DFT results

* Yb₂OsH₆ in Fm-3m: r2SCAN E_form -0.68 eV/atom
* KGaTe2 in I-42d: TPSS (remark: doubtful: it includes the strain energy of another functional's geometry) E_form -0.69 eV/atom
* SrRu₂SiBi₂ in P1: r2SCAN E_form -0.49 eV/atom
* Mg₂VO₅ in Pnnm: r2SCAN+U E_form -2.52 eV/atom